Calculated properties

Task: estimate the PBEsol result for the (111) surface of Cu (Fm-3m) (4.1 Å film).
Answer: D(E) averaged from about 0.2 eV below to about 0.2 eV above E_F 0.351 states/eV per atom

Task: estimate the r2SCAN result for ordered Si0.5Ge0.25Sn0.25 (Fmm2, no. 42) (-1% uniaxial strain along [010]).
Answer: V/N 25.3 Å³ per atom

Q: What does PBEsol give for Mo2IrB2 (P4/mbm) (wavelength: 633, thickness: 10)?
A: The minimum plasma energy over polarizations is 2.65 eV, the R at 633 nm is 55 %, the −Re(ε)/Im(ε) at a wavelength of 633 nm is 0.00, the CIELAB lightness is 79, the color coordinate a* is 0.00 and the yellowness (b*) is -2.

Task: estimate the r2SCAN, an upper bound result for Na2CdZnF6 (P21/c).
Answer: ferroelectric double-well depth 0.0 meV atom⁻¹ and ferroelectric switching barrier 0.0 meV atom⁻¹

Task: estimate the r2SCAN result for K3Lu(PO4)2 (P-3m1) (remark: without LO-TO splitting).
Answer: highest Γ-point phonon frequency 1189 cm-1

Q: What does r2SCAN+U give for YMn7O12 (Im-3, no. 204)?
A: The theoretical density is 5.38 g/cc, the energy above the convex hull of competing phases is 49 meV atom⁻¹ and the DOS at the Fermi level is 0.15 per eV per atom.

Task: estimate the anisotropic Eliashberg theory in PBEsol result for CaIrIn5 (P4/mmm, no. 123).
Answer: critical temperature within the anisotropic Migdal–Eliashberg formalism 0.0 K

Q: What does r2SCAN give for Mn3Ni4Cu2Ga3 (Immm)?
A: The formation energy is -0.30 eV/atom.

Q: What does r2SCAN+rVV10 give for Bi2MgI2 (R-3m, no. 166)?
A: The formation energy is -0.68 eV/atom.

Q: What does PBE+U give for MnCrO2(OH)2 (Cc)?
A: The theoretical density is 4.29 g/cc.

Task: estimate the r2SCAN result for Pd3Al7 (Im-3m, no. 229).
Answer: theoretical density 5.09 g/cc, energy above the convex hull of competing phases 51 meV atom⁻¹, cohesive energy E_c 4.30 eV/atom and DOS at the Fermi level 0.25 per eV per atom

Q: What does a learned potential, which relaxed it where DFT didn't give for TaIrZn (Cmcm, no. 63)?
A: The volume after relaxation with a machine-learning potential only is 15.60 Å³ per atom, the MLIP formation energy of the MLIP-relaxed structure is -0.464 eV/atom and the MLIP E_hull (MLIP-relaxed structure) is 10 meV atom⁻¹.

Task: estimate the PBE result for TiMo (Cmmm, no. 65).
Answer: calculated band-gap energy 0.00 eV

Task: estimate the an independent-particle absorption spectrum (r2SCAN, shifted to HSE06's gap) result for HfSi2PoO8 (I-4m2, no. 119) (gap: HSE06, wavelength: 589, thickness: 500).
Answer: Abbe number V_d 37.8

Task: estimate the r2SCAN result for YNiSi2 (Cmcm, no. 63).
Answer: formation energy -0.87 eV/atom

Task: estimate the r2SCAN+U result for K2Fe7O10 (P1, no. 1).
Answer: theoretical density 3.94 g/cc and energy above the convex hull of competing phases 116 meV atom⁻¹